DFT results

scandium rhodium phosphide ScRh6P4 in P-6 | r2SCAN+rVV10 | computed band gap 0.00 eV